DFT results

When CuAu-ordered Ga₀.₅Al₀.₅As is calculated with DFT-HSE06, the mean atomic volume is 22.9 A^3/atom.
We ran LAK on CaSn₂ (P3̄m1) (+3% uniaxial strain along [11-20]) and found that its mean atomic volume is 32.3 A^3/atom.
When LaLuWB₆ (Pbam) is calculated with DFT-r2SCAN, the mean atomic volume is 11.3 A^3/atom.
When Zr₂SeS₂ (C2/m) is calculated with DFT-PBEsol, the mean atomic volume is 20.6 A^3/atom.